First-principles data

Nb2Ru3Sn2 (space group R3m), at 300 K by DFT (r2SCAN) -> a-axis κ_ph within one 100 nm crystallite 6.4 W/(m·K), b-axis lattice thermal conductivity of a single 100 nm grain 6.4 W/(m·K), κ_L ∥ c (within one 100 nm grain) 5.9 W/(m·K)
CoIn2GeO6 (space group #146), at a temperature of 300 K by r²SCAN+U -> a-axis κ_ph within one 100 nm crystallite 5.4 W/(m·K), b-axis lattice thermal conductivity of a single 100 nm grain 5.4 W/(m·K), κ_L ∥ c (within one 100 nm grain) 4.9 W/(m·K)
orthorhombic praseodymium gallate, at a temperature of 600 K by DFT (r2SCAN) -> a-axis κ_ph within one 100 nm crystallite 2.4 W/(m·K), b-axis lattice thermal conductivity of a single 100 nm grain 2.6 W/(m·K), κ_L ∥ c (within one 100 nm grain) 2.7 W/(m·K)
RbV(SO4)2 (space group #148), at a temperature of 600 K by r²SCAN+U -> a-axis κ_ph within one 100 nm crystallite 1.6 W/(m·K), b-axis lattice thermal conductivity of a single 100 nm grain 1.6 W/(m·K), κ_L ∥ c (within one 100 nm grain) 0.66 W/(m·K)